Calculated properties

Q: What does Boltzmann equation in PET-MAD, on a structure that the potential relaxed and DFT didn't give for Os₂TiSn (Fm-3m) (temperature: 300)?
A: The MLIP-BTE ⟨κ_lat⟩ at 300 K is 25.90 W/mK, the largest principal value of the lattice thermal conductivity tensor at 300 K (machine learning interatomic potential, phonon BTE) is 25.90 W/mK, the Boltzmann-transport lattice thermal conductivity κl along the poorest-conducting direction at 300 K from a machine-learned force field is 25.90 W/mK, the ratio of maximum to minimum directional lattice thermal conductivity at 300 K from the Boltzmann transport equation with a machine learning interatomic potential is 1.00, the κL,avg (300 K, isotopically pure, BTE, MLIP) is 28.31 W/mK and the average phonon broadening relative to mode frequency at 300 K from the BTE with a machine-learning force field is 0.28 %.

Q: What does DFT (r2SCAN) give for ZnAl2Se4 (I-4)?
A: The average second-order on-site IFC of Zn atoms is 94 N/m, the average second-order on-site IFC of Al atoms is 174 N/m and the average second-order on-site IFC of Se atoms is 138 N/m.

Q: What does r²SCAN+U give for GaVO₃ (Cmcm) (at 600 K)?
A: The size of cubic forces relative to harmonic forces in per cent for classical thermal motion is 20, the percentage share of four-phonon interactions in the scattering of heat-conducting phonons is 7 and the off-diagonal contribution to lattice thermal conductivity in percent is 6.

Task: estimate the DFT (PBEsol) result for Mg₃Hf₂TiPd₆ (Cmmm).
Answer: E_f -0.66 eV per atom

Task: estimate the DFT (r2SCAN) result for TiNbMo (Fmm2).
Answer: principal EFG component Vzz at the Ti site 0.92 ×10²¹ V/m², asymmetry parameter of the electric field gradient at Ti 0.78, Ti NQCC (absolute value) 5.50 MHz, highest nuclear quadrupole resonance frequency of titanium 1.10 MHz, principal EFG component Vzz at the Nb site -0.62 ×10²¹ V/m² and asymmetry parameter of the electric field gradient at Nb 0.05

Task: estimate the DFT (PBEsol) result for Ba₂SrIn₂P₄ (C2/m).
Answer: E_f -0.82 eV per atom

Task: estimate the DFT (r2SCAN) result for HfTi5Mn4 (P4/mmm).
Answer: ρ 7.09 g/cm3

Q: What does r²SCAN+rVV10 give for Cs₂TcBr₅Cl (I4mm)?
A: The antiferromagnetic-to-paramagnetic transition temperature is 7.0 K, the T_ord (mean field) is 18 K, the TCW is -43 K, the magnon bandwidth W is 5.3 meV and the highest magnon speed is 4.2 km/s.

Task: estimate the DFT (r2SCAN) result for Y₆In₂CO (Fm-3m).
Answer: σ_abs/V for a small spherical nanoparticle in water at λ = 400–700 nm 15 μm²/μm³ and σ_abs/V for a small spherical nanoparticle in water at λ = 700–1350 nm 3.5 μm²/μm³

Task: estimate the DFT (r2SCAN) result for Cs₂PaF₇ (C2/c).
Answer: average Cs Bader charge 0.94 e, average Pa Bader charge 3.32 e and average F Bader charge -0.74 e

Q: What does r²SCAN+rVV10 give for Rb₄OSe (Fddd)?
A: The valence-band separation Ev1 − Ev2 is 0.00 eV.

Task: estimate the r²SCAN+rVV10 result for CaBi₂Te₄ (R-3m).
Answer: 11 component of the elastic stiffness tensor in Voigt notation 68.5 GPa, 12 component of the elastic stiffness tensor in Voigt notation 19.2 GPa, 13 component of the elastic stiffness tensor in Voigt notation 19.9 GPa, 33 component of the elastic stiffness tensor in Voigt notation 36.8 GPa, 44 component of the elastic stiffness tensor in Voigt notation 20.3 GPa and 14 component of the elastic stiffness tensor in Voigt notation 9.7 GPa

Q: What does DFT (r2SCAN) give for YNiZn₃ (P2₁/m)?
A: The imaginary part of the interband dielectric function at 3 eV is 7.8 and the imaginary part of the interband dielectric function at 5 eV is 6.7.

Task: estimate the HSE06+D3(BJ) result for 1T-SiTe₂ (+2.4% uniaxial strain along [1-100]).
Answer: calculated bandgap energy 0.00 eV

Q: What does DFT (r2SCAN) give for TiGaSi (Cmcm)?
A: The G is 91 GPa and the modulus of elasticity is 219 GPa.

Task: estimate the r²SCAN shifted to the HSE06 gap result for BiAsO4 (I41/a).
Answer: refractive index perpendicular to the c axis at 589 nm 2.22 and refractive index along the c axis at 589 nm 2.20
When it is measured, the refractive index is 2.2 (β, at 589 nm, only one index listed) and the refractive index is 2.2 (tetrarooseveltite, scheelite type, at 589 nm, mean index).